Calculated properties

Within r2SCAN+D3(BJ), triclinic C₁₀H₁₄MgN₄O₈ (P1̄, No. 2) is found to have a unit-cell volume of 337.6 Å³ and a number of atoms in the cell of 37.
Within LDA, rhombohedral BeGeAs₂ (R3m, No. 160) is found to have a unit-cell volume (hexagonal axes, Z = 3) of 230.1 Å³.
Within PBE+U, monoclinic cesium silver chromium oxide Cs₂Ag₂CrO₄ (C2/m, No. 12) is found to have a unit-cell volume (Z = 4) of 712.8 Å³ and a volume per atom of 19.80 Å³.
tetragonal NiSi₃P₄ (I4̄2m, No. 121) was studied in PET-OMat-S+D3(BJ) (machine-learned potential), where its unit-cell volume (16 atoms) equals 272.6 Å³.
Within HSE06, cubic intermetallic RuNiCuGa (F4̄3m, No. 216) is found to have a unit-cell volume (16 atoms) of 197.6 Å³.
Within r2SCAN, rhombohedral CsCN (R3m, No. 160) is found to have a unit-cell volume (hexagonal axes, Z = 3) of 228.5 Å³ and a volume per atom of 25.39 Å³.
tetragonal intermetallic Al₂RuCu₂ (I4/mmm, No. 139) was studied in PBEsol, where its unit-cell volume equals 126.7 Å³, its number of atoms in the cell equals 10 and its volume per atom equals 12.67 Å³.
trigonal Sn₃Se₂Te (P3̄m1, No. 164) was studied in PBEsol, where its unit-cell volume (Z = 1) equals 165.9 Å³.
tetragonal intermetallic Zr₃Tc₂Pd (P4/mmm, No. 123) was studied in r2SCAN, where its unit-cell volume (6 atoms) equals 107.8 Å³.
orthorhombic Al₄N₃As (Amm2, No. 38) was studied in PBE, where its unit-cell volume (16 atoms) equals 212.5 Å³.
hcp Au (P63/mmc) was studied in PET-OMat-S (machine-learned potential), where its unit-cell volume equals 35.95 Å³ and its number of atoms in the cell equals 2.
Within r2SCAN, CdSiO3 (Cm) is found to have a unit-cell volume of 238.4 Å³ and a number of atoms in the cell of 20.
Within HSE06+D3, rhombohedral InCuP₂Se₆ (R3, No. 146) is found to have a unit-cell volume (hexagonal axes, 30 atoms) of 678.9 Å³.
Within rigid-ion Morse (force field), MnZnTi2O6 (R3) is found to have a unit-cell volume (hexagonal axes, Z = 3) of 323.4 Å³.
Within r2SCAN, orthorhombic BaCl₂·H₂O (Pnma, No. 62) is found to have a unit-cell volume of 453.4 Å³ and a number of formula units Z of 4.
Within PBE+U, Ba2AuVO6 (I4/mmm) is found to have a unit-cell volume (20 atoms) of 278.0 Å³.